DFT results

r²SCAN predicts that CdAl2O4 (cadmium aluminate) (space group Pnma, No. 62) has a unit cell volume of 262.6 Å³, a number of atoms in the cell of 28 and a volume per atom of 9.380 Å³.
vdW-DF-cx gives cubic strontium titanate a unit cell volume of 59.30 Å³, a number of formula units Z of 1 and a volume per atom of 11.86 Å³.
PET-OMat-S (machine-learned potential) gives SmRhP (space group I41md) a unit cell volume of 234.0 Å³ and a number of formula units Z of 4.
r²SCAN+D4 gives GeS (germanium monosulfide) (space group Cmc21, No. 36) a unit cell volume of 211.4 Å³ and a number of atoms in the cell of 8.